Computed values

SrAgAs [P-6m2] / HSE / unit cell volume: 76.61 Å³ / number of atoms in the cell: 3 / volume per atom: 25.54 Å³
Cu$_2$Se$_3$TeZnZr [Cm, No. 8] / GGA-PBEsol / unit cell volume (Z = 2): 349.9 Å³ / volume per atom: 21.87 Å³
CdHgS2 [P-4m2] / LAK / cell volume: 108.5 Å³ / number of atoms in the cell: 4
CsFeS$_3$Y [Cmcm, No. 63] / r2SCAN+rVV10 / volume of the unit cell (Z = 4): 639.8 Å³ / volume per atom: 26.66 Å³
KNaSnPbBr6 [R3] / GGA-PBEsol / volume of the conventional unit cell (hexagonal axes): 1042 Å³ / number of atoms in the cell: 30
AlVO4 [Fd-3m] / PET-OMAD-S (machine-learned potential) / conventional cell volume: 525.0 Å³ / number of formula units Z: 8
4H-Ag [P63/mmc] / EAM (force field) / unit cell volume: 68.64 Å³ / number of atoms in the cell: 4
S$_2$Zr [I4/m, No. 87] / r²SCAN / unit cell volume (Z = 8): 653.0 Å³
NbPt$_2$Rh$_2$TiZn$_2$ [C222, No. 21] / GGA-PBEsol / conventional cell volume: 229.8 Å³ / number of formula units Z: 2
Ca6YS8 [Fm-3m] / r²SCAN / unit-cell volume: 1470 Å³ / number of formula units Z: 4 / volume per atom: 24.50 Å³
Bi$_6$Pb$_3$Sr$_3$Te$_{16}$ [R$\bar{3}$m, No. 166] / r2SCAN+rVV10 / conventional cell volume (hexagonal axes, Z = 3): 2958 Å³
Ca$_2$O$_6$SnTi [P2$_1$/c, No. 14] / HSE / volume of the conventional unit cell: 234.0 Å³ / number of atoms in the cell: 20
HfO$_6$Sr$_2$Zr [P2$_1$/c, No. 14] / MACE-MPA-0 (machine-learned potential) / unit-cell volume: 282.5 Å³ / number of formula units Z: 2 / volume per atom: 14.13 Å³
S$_7$SeSn$_4$ [Pm, No. 6] / PBE+D3(BJ) / unit-cell volume: 275.3 Å³ / number of formula units Z: 1
S$_6$ScTa$_3$ [P6$_3$22, No. 182] / HSE / unit cell volume: 371.6 Å³ / number of atoms in the cell: 20
Cu$_2$EuSn$_2$ [C2/m, No. 12] / HSE / volume of the conventional unit cell (Z = 2): 222.1 Å³ / volume per atom: 22.21 Å³
In$_3$S$_4$ [Fd$\bar{3}$m, No. 227] / r²SCAN / unit cell volume (Z = 8): 1348 Å³
Bi4Se3STe2 [Pm] / r2SCAN+D3(BJ) / cell volume V: 304.1 Å³ / number of formula units Z: 1
NbO$_6$ScSr$_2$ [Amm2, No. 38] / MACE-MPA-0 (machine-learned potential) / unit cell volume (Z = 2): 279.0 Å³
CoRuSi$_2$ [P4/mmm, No. 123] / GGA-PBE / unit cell volume (Z = 1): 47.26 Å³ / volume per atom: 11.82 Å³
TiN2O6F2 [P-3m1] / SevenNet-0+D3(BJ) (machine-learned potential) / conventional cell volume (11 atoms): 129.2 Å³ / volume per atom: 11.74 Å³
O$_{12}$SnV$_4$ [C2, No. 5] / HSE / unit cell volume (34 atoms): 507.6 Å³ / volume per atom: 14.93 Å³
C$_4$NbZr$_3$ [R$\bar{3}$m, No. 166] / GGA-PBE / conventional cell volume (hexagonal axes, 24 atoms): 301.6 Å³
CaIr2P2 [I4/mmm] / r²SCAN / conventional cell volume: 156.4 Å³ / number of atoms in the cell: 10 / volume per atom: 15.64 Å³